First-principles data

CaAu4Ga2Sn (R-3m, no. 166)
functional: r²SCAN
electron occupation of the 5s subshell per tin atom: 1.7
barycentre of the filled part of the Sn 5s band referenced to the Fermi energy: -6.93 eV
electron occupation of the 5p subshell per tin atom: 2.7
barycentre of the filled part of the Sn 5p band referenced to the Fermi energy: -3.25 eV

TiCoPt2 (I4/mmm, no. 139)
functional: r²SCAN
electron occupation of the 3d subshell per titanium atom: 2.9
barycentre of the filled part of the Ti 3d band referenced to the Fermi energy: -2.65 eV
electron occupation of the 3d subshell per cobalt atom: 7.7
barycentre of the filled part of the Co 3d band referenced to the Fermi energy: -2.53 eV
electron occupation of the 5d subshell per platinum atom: 8.9
barycentre of the filled part of the Pt 5d band referenced to the Fermi energy: -4.09 eV